According to r²SCAN+rVV10, amorphous 52.7Al2O3·47.3TiO2 (remark: a learned potential made the glass; this method failed its lab check; its conductivities tend to be low) has an AF thermal conductivity at 600 K of 1.74 W/(m·K).
At the r²SCAN+rVV10 level, amorphous 58.7In2O3·33.3HfO2·7.9SnO2 (remark: a learned potential made the glass; this method failed its lab check; its conductivities tend to be low) shows an AF thermal conductivity at 600 K of 0.908 W/(m·K).
According to r²SCAN+rVV10, amorphous Si82H18 (density 2.229 g/cm³) (remark: a learned potential made the glass; this method failed its lab check; its conductivities tend to be low) has an AF thermal conductivity at 100 K of 0.391 W/(m·K), an AF thermal conductivity at 150 K of 0.508 W/(m·K), an AF thermal conductivity at 200 K of 0.577 W/(m·K), an AF thermal conductivity at 250 K of 0.620 W/(m·K), an AF thermal conductivity at 400 K of 0.676 W/(m·K) and an AF thermal conductivity at 500 K of 0.692 W/(m·K).
At the r²SCAN+rVV10 level, amorphous Hf0.51La0.37Zr0.12O0.797N0.679 (remark: a learned potential made the glass; this method failed its lab check; its conductivities tend to be low) shows an AF thermal conductivity at 100 K of 0.404 W/(m·K), an AF thermal conductivity at 150 K of 0.532 W/(m·K), an AF thermal conductivity at 200 K of 0.626 W/(m·K), an AF thermal conductivity at 250 K of 0.693 W/(m·K), an AF thermal conductivity at 400 K of 0.797 W/(m·K) and an AF thermal conductivity at 500 K of 0.829 W/(m·K).
According to r²SCAN+rVV10, amorphous Zr16.67Ti16.67O66.67 (remark: a learned potential made the glass; this method failed its lab check; its conductivities tend to be low) has an AF thermal conductivity at 600 K of 1.30 W/(m·K).
At the r²SCAN+rVV10 level, amorphous Zn55Sn21Ga13Al11 oxide (remark: a learned potential made the glass; this method failed its lab check; its conductivities tend to be low) shows an AF thermal conductivity at 600 K of 0.900 W/(m·K).
At the r²SCAN+rVV10 level, glassy Si–Zr–Ca–O–N (28.1 at.% Si, 7.7 at.% Zr, 2.7 at.% Ca, 35.6 at.% O and 25.8 at.% N) (remark: a learned potential made the glass; this method failed its lab check; its conductivities tend to be low) shows an AF thermal conductivity at 600 K of 1.07 W/(m·K).
According to r²SCAN+rVV10, amorphous Ge27Sb38S35 (remark: a learned potential made the glass; this method failed its lab check; its conductivities tend to be low) has an AF thermal conductivity at 600 K of 0.169 W/(m·K).
At the r²SCAN+rVV10 level, amorphous 28.3In2O3·55.1SnO2·16.7Ga2O3 (remark: a learned potential made the glass; this method failed its lab check; its conductivities tend to be low) shows an AF thermal conductivity at 600 K of 0.919 W/(m·K).
At the r²SCAN+rVV10 level, amorphous Ge35Sb24Te29S12 (remark: a learned potential made the glass; this method failed its lab check; its conductivities tend to be low) shows an AF thermal conductivity at 600 K of 0.157 W/(m·K).
According to r²SCAN+rVV10, amorphous 52.8TiO2·34.8SiO2·12.4Nb2O5 (remark: a learned potential made the glass; this method failed its lab check; its conductivities tend to be low) has an AF thermal conductivity at 600 K of 1.08 W/(m·K).
According to r²SCAN+rVV10, amorphous 88.9ZrO2·11.1La2O3 (remark: a learned potential made the glass; this method failed its lab check; its conductivities tend to be low) has an AF thermal conductivity at 600 K of 1.07 W/(m·K).
At the r²SCAN+rVV10 level, amorphous 66.7ZrO2·18.7Ta2O5·14.7Nb2O5 (remark: a learned potential made the glass; this method failed its lab check; its conductivities tend to be low) shows an AF thermal conductivity at 100 K of 0.413 W/(m·K), an AF thermal conductivity at 150 K of 0.576 W/(m·K), an AF thermal conductivity at 200 K of 0.697 W/(m·K), an AF thermal conductivity at 250 K of 0.784 W/(m·K), an AF thermal conductivity at 400 K of 0.931 W/(m·K) and an AF thermal conductivity at 500 K of 0.978 W/(m·K).
At the r²SCAN+rVV10 level, amorphous Sb30Si15Se55 (remark: a learned potential made the glass; this method failed its lab check; its conductivities tend to be low) shows an AF thermal conductivity at 600 K of 0.141 W/(m·K).
At the r²SCAN+rVV10 level, amorphous Ga26Sb20Te54 (remark: a learned potential made the glass; this method failed its lab check; its conductivities tend to be low) shows an AF thermal conductivity at 600 K of 0.148 W/(m·K).
According to r²SCAN+rVV10, amorphous Al25Si12.5O62.5 (remark: a learned potential made the glass; this method failed its lab check; its conductivities tend to be low) has an AF thermal conductivity at 600 K of 1.57 W/(m·K).
According to r²SCAN+rVV10, amorphous 29.9Ta2O5·49.4TiO2·20.8GeO2 (remark: a learned potential made the glass; this method failed its lab check; its conductivities tend to be low) has an AF thermal conductivity at 600 K of 0.903 W/(m·K).
At the r²SCAN+rVV10 level, amorphous As33Te67 (remark: a learned potential made the glass; this method failed its lab check; its conductivities tend to be low) shows an AF thermal conductivity at 600 K of 0.138 W/(m·K).
According to r²SCAN+rVV10, amorphous In12As26Te62 (remark: a learned potential made the glass; this method failed its lab check; its conductivities tend to be low) has an AF thermal conductivity at 100 K of 0.128 W/(m·K), an AF thermal conductivity at 150 K of 0.132 W/(m·K), an AF thermal conductivity at 200 K of 0.134 W/(m·K), an AF thermal conductivity at 250 K of 0.135 W/(m·K), an AF thermal conductivity at 400 K of 0.136 W/(m·K) and an AF thermal conductivity at 500 K of 0.136 W/(m·K).
According to r²SCAN+rVV10, amorphous Si10As15Te75 (remark: a learned potential made the glass; this method failed its lab check; its conductivities tend to be low) has an AF thermal conductivity at 600 K of 0.122 W/(m·K).
According to r²SCAN+rVV10, amorphous Si76Zr15Al9 oxide (remark: a learned potential made the glass; the cells have voids; this method failed its lab check; its conductivities tend to be low) has an AF thermal conductivity at 100 K of 0.406 W/(m·K), an AF thermal conductivity at 150 K of 0.554 W/(m·K), an AF thermal conductivity at 200 K of 0.655 W/(m·K), an AF thermal conductivity at 250 K of 0.728 W/(m·K), an AF thermal conductivity at 400 K of 0.861 W/(m·K) and an AF thermal conductivity at 500 K of 0.910 W/(m·K).
At the r²SCAN+rVV10 level, amorphous Zn65W20Ga15 oxide (remark: a learned potential made the glass; this method failed its lab check; its conductivities tend to be low) shows an AF thermal conductivity at 100 K of 0.384 W/(m·K), an AF thermal conductivity at 150 K of 0.482 W/(m·K), an AF thermal conductivity at 200 K of 0.545 W/(m·K), an AF thermal conductivity at 250 K of 0.586 W/(m·K), an AF thermal conductivity at 400 K of 0.652 W/(m·K) and an AF thermal conductivity at 500 K of 0.672 W/(m·K).
According to r²SCAN+rVV10, amorphous 13La2O3-24B2O3-10SiO2-53MgO (mol%) (remark: a learned potential made the glass; this method failed its lab check; its conductivities tend to be low) has an AF thermal conductivity at 100 K of 0.400 W/(m·K), an AF thermal conductivity at 150 K of 0.547 W/(m·K), an AF thermal conductivity at 200 K of 0.640 W/(m·K), an AF thermal conductivity at 250 K of 0.702 W/(m·K), an AF thermal conductivity at 400 K of 0.797 W/(m·K) and an AF thermal conductivity at 500 K of 0.828 W/(m·K).
At the r²SCAN+rVV10 level, amorphous 67ZrO2·5GeO2·28TeO2 (remark: a learned potential made the glass; this method failed its lab check; its conductivities tend to be low) shows an AF thermal conductivity at 100 K of 0.401 W/(m·K), an AF thermal conductivity at 150 K of 0.556 W/(m·K), an AF thermal conductivity at 200 K of 0.666 W/(m·K), an AF thermal conductivity at 250 K of 0.744 W/(m·K), an AF thermal conductivity at 400 K of 0.869 W/(m·K) and an AF thermal conductivity at 500 K of 0.907 W/(m·K).
At the r²SCAN+rVV10 level, amorphous Si70C13N5H12 (density 2.350 g/cm³) (remark: a learned potential made the glass; this method failed its lab check; its conductivities tend to be low) shows an AF thermal conductivity at 100 K of 0.377 W/(m·K), an AF thermal conductivity at 150 K of 0.518 W/(m·K), an AF thermal conductivity at 200 K of 0.604 W/(m·K), an AF thermal conductivity at 250 K of 0.657 W/(m·K), an AF thermal conductivity at 400 K of 0.731 W/(m·K) and an AF thermal conductivity at 500 K of 0.752 W/(m·K).
At the r²SCAN+rVV10 level, amorphous Hf0.64Sr0.22Sc0.14O1.286N0.282 (remark: a learned potential made the glass; this method failed its lab check; its conductivities tend to be low) shows an AF thermal conductivity at 100 K of 0.384 W/(m·K), an AF thermal conductivity at 150 K of 0.511 W/(m·K), an AF thermal conductivity at 200 K of 0.605 W/(m·K), an AF thermal conductivity at 250 K of 0.672 W/(m·K), an AF thermal conductivity at 400 K of 0.778 W/(m·K) and an AF thermal conductivity at 500 K of 0.811 W/(m·K).
According to r²SCAN+rVV10, amorphous Si37Y34Hf29 oxide (remark: a learned potential made the glass; this method failed its lab check; its conductivities tend to be low) has an AF thermal conductivity at 600 K of 0.806 W/(m·K).
According to r²SCAN+rVV10, amorphous Ge10Te90 (remark: a learned potential made the glass; this method failed its lab check; its conductivities tend to be low) has an AF thermal conductivity at 100 K of 0.125 W/(m·K), an AF thermal conductivity at 150 K of 0.129 W/(m·K), an AF thermal conductivity at 200 K of 0.130 W/(m·K), an AF thermal conductivity at 250 K of 0.131 W/(m·K), an AF thermal conductivity at 400 K of 0.132 W/(m·K) and an AF thermal conductivity at 500 K of 0.132 W/(m·K).
According to r²SCAN+rVV10, amorphous 64Ga2O3·36In2O3 (remark: a learned potential made the glass; this method failed its lab check; its conductivities tend to be low) has an AF thermal conductivity at 600 K of 0.921 W/(m·K).
At the r²SCAN+rVV10 level, amorphous 64.2TiO2·19.7BaO·12.4SiO2·3.6Bi2O3 (remark: a learned potential made the glass; this method failed its lab check; its conductivities tend to be low) shows an AF thermal conductivity at 100 K of 0.382 W/(m·K), an AF thermal conductivity at 150 K of 0.530 W/(m·K), an AF thermal conductivity at 200 K of 0.639 W/(m·K), an AF thermal conductivity at 250 K of 0.718 W/(m·K), an AF thermal conductivity at 400 K of 0.850 W/(m·K) and an AF thermal conductivity at 500 K of 0.892 W/(m·K).
According to r²SCAN+rVV10, amorphous Si0.79Al0.21O1.111N0.523 (remark: a learned potential made the glass; this method failed its lab check; its conductivities tend to be low) has an AF thermal conductivity at 600 K of 1.35 W/(m·K).
According to r²SCAN+rVV10, amorphous 50SnO2·30GeO2·20ZnO (remark: a learned potential made the glass; this method failed its lab check; its conductivities tend to be low) has an AF thermal conductivity at 100 K of 0.415 W/(m·K), an AF thermal conductivity at 150 K of 0.550 W/(m·K), an AF thermal conductivity at 200 K of 0.643 W/(m·K), an AF thermal conductivity at 250 K of 0.707 W/(m·K), an AF thermal conductivity at 400 K of 0.809 W/(m·K) and an AF thermal conductivity at 500 K of 0.840 W/(m·K).